LaMg2CrN4 (space group Pmn21) by DFT-r2SCAN -> volume of the conventional unit cell (16 atoms) 221.9 Å³, volume per atom 13.87 Å³